First-principles data

formula  symmetry  method  result
SbAsN2O2  No. 1  vdW-DF-cx  unit cell volume (Z = 1) 99.62 Å³
La5IrPb3  P63/mcm  r2SCAN  conventional cell volume 590.9 Å³; number of formula units Z 2
ZrN (zirconium(III) nitride)  No. 194  PBEsol  unit cell volume 49.05 Å³; number of atoms in the cell 4
HgGaSbTe  No. 160  HSE06  volume of the unit cell (hexagonal axes, 12 atoms) 381.6 Å³; volume per atom 31.80 Å³
TaAl5  No. 182  PBEsol  cell volume 191.9 Å³; number of formula units Z 2; volume per atom 15.99 Å³
MoP2 (molybdenum diphosphide)  No. 191  PET-OMat-S (machine-learned potential)  unit cell volume (Z = 1) 41.74 Å³
AgAsS2  No. 7  PBE  volume of the unit cell 172.2 Å³; number of atoms in the cell 8; volume per atom 21.52 Å³
SnSSe  No. 74  PBEsol  unit cell volume 592.2 Å³; number of formula units Z 8; volume per atom 24.67 Å³
Ir8Ni  No. 139  N12  conventional cell volume (Z = 2) 248.1 Å³
Mn2NiAl3  No. 123  MACE-MPA-0 (machine-learned potential)  unit cell volume 77.57 Å³; number of formula units Z 1; volume per atom 12.93 Å³
TaGe  No. 129  r2SCAN  conventional cell volume (Z = 2) 66.96 Å³
Ti2TaMo3  No. 6  r2SCAN  unit cell volume (6 atoms) 97.07 Å³
Ru3Sn7  Im-3m  LDA  volume of the conventional unit cell 796.8 Å³; number of atoms in the cell 40
AuGaSTe  Aem2  PET-OMat-S (machine-learned potential)  volume of the unit cell 849.0 Å³; number of formula units Z 8
NiAuPd3In  P-6m2  optPBE-vdW  unit-cell volume 97.72 Å³; number of formula units Z 1
Cu2GaAlTe2S2  No. 5  HSE06  unit cell volume 368.2 Å³; number of atoms in the cell 16
La2IrTe  No. 166  PET-OMat-S (machine-learned potential)  unit cell volume (hexagonal axes, 12 atoms) 366.2 Å³
Al3GaP2As2  No. 139  MACE-MPA-0 (machine-learned potential)  unit cell volume (16 atoms) 278.8 Å³
PrRu2Al2B  No. 123  PBE  unit cell volume 100.0 Å³; number of formula units Z 1
Nb6Mo5Mn  No. 71  PBEsol  volume of the conventional unit cell (24 atoms) 382.4 Å³
zinc blende SiGe  -  LDA  conventional cell volume (8 atoms) 167.5 Å³
Ca2TeCl2  No. 164  r2SCAN+rVV10  volume of the unit cell 138.3 Å³; number of atoms in the cell 5
HgZn4SSe4  No. 160  r2SCAN  volume of the conventional unit cell (hexagonal axes) 699.5 Å³; number of formula units Z 3
Cs2Pb2Br3Cl3  No. 8  r2SCAN  unit cell volume 730.8 Å³; number of formula units Z 2